Computed values

[rev-vdW-DF2] Pb3CdSe4 (lead cadmium selenide) [Amm2], external pressure of 4 GPa: median energy of the optical transitions = 2.500 eV
[HSE06+BSE] ScInSe2O8 [P-3m1]: median energy of the optical transitions = 6.335 eV
[r²SCAN] KNaLiAu3P2 [R3m]: median energy of the optical transitions = 1.978 eV
[GGA-PBEsol] Sc2Al3InN6 [P1], on the lattice of Ga2Al3InN6: median energy of the optical transitions = 6.330 eV
[TASK] BiSc3O6 (bismuth scandium oxide) [R-3]: median energy of the optical transitions = 8.170 eV
[SCAN+rVV10] CaBiSe2F [P4/nmm]: median energy of the optical transitions = 1.735 eV
[EV93] Mg2ZnAs2 (magnesium zinc arsenide) [P3m1]: median energy of the optical transitions = 3.667 eV
[SCAN] Cd4S3Te [Cm]: median energy of the optical transitions = 5.194 eV
[GGA-PBEsol] HfV2WO10 [P4]: median energy of the optical transitions = 5.235 eV